At the r2SCAN level, CaPtGe in P21/c shows a plasma energy of 2.69 eV, a r.m.s. Fermi speed of 5.30 ×10⁵ m/s, a resistivity–mean free path product (ρλ) of 37.7 ×10⁻¹⁶ Ω m², a minimum plasma frequency of 2.09 eV, a largest intraband plasma frequency of 3.12 eV and a product of resistivity and electron mean free path along the most favourable axis of 30.6 ×10⁻¹⁶ Ω m².